GaInAg2Se4 [I-4], Ag_In defect by r2SCAN+rVV10 with HSE06 band edges (remark: further charges may be stable) → transition level above valence band (-1/-2) 0.98 eV, transition level below conduction band (-1/-2) 0.21 eV